[DFT (r2SCAN)] ZrNi5B2 (Immm): volume-specific absorption cross-section σ_abs/V of a small sphere in H₂O (400–700 nm) = 15 μm²/μm³, volume-specific absorption cross-section σ_abs/V of a small sphere in H₂O (700–1350 nm) = 3.7 μm²/μm³